CaAu2Al5 (space group Immm, orthorhombic) / r2SCAN / formation energy relative to the convex hull 26 meV per atom / atomisation energy per atom 3.85 eV per atom / density of states at the Fermi level 0.30 per eV per atom / band-structure Sommerfeld coefficient γ_band 5.60 mJ/(mol K²) / calculated density 6.27 g cm⁻³ / energy of formation including the spin-orbit interaction -0.521 eV per atom
LiZrPt (space group Cmcm) / r2SCAN / formation energy relative to the convex hull 0.0 meV per atom / atomisation energy per atom 5.13 eV per atom / density of states at the Fermi level 0.56 per eV per atom / band-structure Sommerfeld coefficient γ_band 3.99 mJ/(mol K²) / calculated density 9.38 g cm⁻³ / energy of formation including the spin-orbit interaction -0.810 eV per atom
Rb2SnI5 (space group Cm, monoclinic) / r2SCAN+rVV10 / formation energy relative to the convex hull 93 meV per atom / atomisation energy per atom 2.56 eV per atom / density of states at the Fermi level 0.21 per eV per atom / band-structure Sommerfeld coefficient γ_band 4.08 mJ/(mol K²) / calculated density 3.92 g cm⁻³ / energy of formation including the spin-orbit interaction -1.003 eV per atom
1H-CaAlSi (space group P-6m2) / r2SCAN / formation energy relative to the convex hull 0.0 meV per atom / atomisation energy per atom 3.89 eV per atom / density of states at the Fermi level 0.32 per eV per atom / band-structure Sommerfeld coefficient γ_band 2.25 mJ/(mol K²) / calculated density 2.36 g cm⁻³
Ag2Au7Ga2 (space group Immm) / r2SCAN / formation energy relative to the convex hull 21 meV per atom / atomisation energy per atom 3.32 eV per atom / density of states at the Fermi level 0.26 per eV per atom / band-structure Sommerfeld coefficient γ_band 6.6 mJ/(mol K²) / calculated density 14.8 g cm⁻³ / energy of formation including the spin-orbit interaction -0.100 eV per atom
Sc12Fe6In (space group Im-3, cubic) / r2SCAN / formation energy relative to the convex hull 103 meV per atom / atomisation energy per atom 4.20 eV per atom / density of states at the Fermi level 0.87 per eV per atom / band-structure Sommerfeld coefficient γ_band 38.9 mJ/(mol K²) / calculated density 4.36 g cm⁻³
Au4Ga2Sn (space group Cmmm, orthorhombic) / r2SCAN / formation energy relative to the convex hull 67 meV per atom / atomisation energy per atom 3.34 eV per atom / density of states at the Fermi level 0.35 per eV per atom / band-structure Sommerfeld coefficient γ_band 5.74 mJ/(mol K²) / calculated density 12.71 g cm⁻³ / energy of formation including the spin-orbit interaction -0.102 eV per atom
TaAu3 (space group P-6m2) / r2SCAN / formation energy relative to the convex hull 63 meV per atom / atomisation energy per atom 4.57 eV per atom / density of states at the Fermi level 0.43 per eV per atom / band-structure Sommerfeld coefficient γ_band 4.04 mJ/(mol K²) / calculated density 18.16 g cm⁻³ / energy of formation including the spin-orbit interaction -0.023 eV per atom
BaCe2Se3 (space group P-3m1, trigonal) / r2SCAN+rVV10 / formation energy relative to the convex hull 21 meV per atom / atomisation energy per atom 5.37 eV per atom / density of states at the Fermi level 0.64 per eV per atom / band-structure Sommerfeld coefficient γ_band 9.06 mJ/(mol K²) / calculated density 6.12 g cm⁻³
LaYAg2Sn2 (space group P3m1) / r2SCAN / formation energy relative to the convex hull 1 meV per atom / atomisation energy per atom 4.08 eV per atom / density of states at the Fermi level 0.12 per eV per atom / band-structure Sommerfeld coefficient γ_band 1.68 mJ/(mol K²) / calculated density 7.45 g cm⁻³ / energy of formation including the spin-orbit interaction -0.696 eV per atom
Co2NiRh (space group I-4m2) / r2SCAN / formation energy relative to the convex hull 17 meV per atom / atomisation energy per atom 4.90 eV per atom / density of states at the Fermi level 0.71 per eV per atom / band-structure Sommerfeld coefficient γ_band 6.72 mJ/(mol K²) / calculated density 9.92 g cm⁻³
La6Co2Ga (space group Immm, orthorhombic) / r2SCAN / formation energy relative to the convex hull 38 meV per atom / atomisation energy per atom 4.16 eV per atom / density of states at the Fermi level 0.91 per eV per atom / band-structure Sommerfeld coefficient γ_band 19.35 mJ/(mol K²) / calculated density 6.74 g cm⁻³
MgHf2Pt2 (space group P4/mbm, tetragonal) / r2SCAN / formation energy relative to the convex hull 42 meV per atom / atomisation energy per atom 6.12 eV per atom / density of states at the Fermi level 0.63 per eV per atom / band-structure Sommerfeld coefficient γ_band 7.45 mJ/(mol K²) / calculated density 13.45 g cm⁻³ / energy of formation including the spin-orbit interaction -0.961 eV per atom
Pd3PtAg2 (space group P21/m, monoclinic) / r2SCAN / formation energy relative to the convex hull 36 meV per atom / atomisation energy per atom 3.99 eV per atom / density of states at the Fermi level 0.93 per eV per atom / band-structure Sommerfeld coefficient γ_band 13.14 mJ/(mol K²) / calculated density 12.9 g cm⁻³ / energy of formation including the spin-orbit interaction -0.031 eV per atom
CaFeB4 (space group Pbam, orthorhombic) / r2SCAN / formation energy relative to the convex hull 48 meV per atom / atomisation energy per atom 5.60 eV per atom / density of states at the Fermi level 0.019 per eV per atom / band-structure Sommerfeld coefficient γ_band 0.24 mJ/(mol K²) / calculated density 4.09 g cm⁻³
Sc4NSe3 (space group Cmmm, orthorhombic) / r2SCAN / formation energy relative to the convex hull 119 meV per atom / atomisation energy per atom 5.36 eV per atom / density of states at the Fermi level 0.43 per eV per atom / band-structure Sommerfeld coefficient γ_band 8.08 mJ/(mol K²) / calculated density 4.95 g cm⁻³
Pt12Zn3Ga (space group P4/mmm) / r2SCAN / formation energy relative to the convex hull 8 meV per atom / atomisation energy per atom 5.10 eV per atom / density of states at the Fermi level 0.80 per eV per atom / band-structure Sommerfeld coefficient γ_band 30.1 mJ/(mol K²) / calculated density 18.27 g cm⁻³ / energy of formation including the spin-orbit interaction -0.358 eV per atom
Zr2PdGa3 (space group Cm, monoclinic) / r2SCAN / formation energy relative to the convex hull 14 meV per atom / atomisation energy per atom 4.72 eV per atom / density of states at the Fermi level 0.43 per eV per atom / band-structure Sommerfeld coefficient γ_band 6.06 mJ/(mol K²) / calculated density 7.89 g cm⁻³
LaYGe2 (space group Pmc21, orthorhombic) / r2SCAN / formation energy relative to the convex hull 51 meV per atom / atomisation energy per atom 4.87 eV per atom / density of states at the Fermi level 0.54 per eV per atom / band-structure Sommerfeld coefficient γ_band 5.04 mJ/(mol K²) / calculated density 6.20 g cm⁻³
PrTl (space group Pm-3m) / r2SCAN (remark: 4f levels left out) / formation energy relative to the convex hull 0.0 meV per atom / density of states at the Fermi level 0.61 per eV per atom / band-structure Sommerfeld coefficient γ_band 2.88 mJ/(mol K²) / calculated density 9.54 g cm⁻³ / energy of formation including the spin-orbit interaction -0.550 eV per atom
Sr2PtAu3Ga4 (space group P-4m2, tetragonal) / r2SCAN / formation energy relative to the convex hull 21 meV per atom / atomisation energy per atom 3.79 eV per atom / density of states at the Fermi level 0.45 per eV per atom / band-structure Sommerfeld coefficient γ_band 10.5 mJ/(mol K²) / calculated density 9.82 g cm⁻³ / energy of formation including the spin-orbit interaction -0.708 eV per atom
CaMg2Au4 (space group I4/mmm, tetragonal) / r2SCAN / formation energy relative to the convex hull 5 meV per atom / atomisation energy per atom 3.41 eV per atom / density of states at the Fermi level 0.27 per eV per atom / band-structure Sommerfeld coefficient γ_band 4.41 mJ/(mol K²) / calculated density 10.62 g cm⁻³ / energy of formation including the spin-orbit interaction -0.675 eV per atom
CuSb2 (space group Pnnm, orthorhombic) / r2SCAN / formation energy relative to the convex hull 88 meV per atom / atomisation energy per atom 2.91 eV per atom / density of states at the Fermi level 0.42 per eV per atom / band-structure Sommerfeld coefficient γ_band 2.97 mJ/(mol K²) / calculated density 7.36 g cm⁻³ / energy of formation including the spin-orbit interaction 0.089 eV per atom
FeNiRhPd (space group Pmmm) / r2SCAN / formation energy relative to the convex hull 34 meV per atom / atomisation energy per atom 4.83 eV per atom / density of states at the Fermi level 0.48 per eV per atom / band-structure Sommerfeld coefficient γ_band 4.52 mJ/(mol K²) / calculated density 10.3 g cm⁻³